Calculations on Y3Au4Al4 (Immm) with r2SCAN yield an imaginary part of the interband dielectric function at 0.5 eV of 77, an imaginary part of the interband dielectric function at 0.75 eV of 49, an imaginary part of the interband dielectric function at 1 eV of 27, an imaginary part of the interband dielectric function at 1.25 eV of 19, an imaginary part of the interband dielectric function at 1.5 eV of 16 and an imaginary part of the interband dielectric function at 2 eV of 9.6.
With r²SCAN+rVV10, we obtain for C12H16O2 (P21/c) a shortest C–H bond length of 1.09 Å and a shortest C–O bond length of 1.22 Å.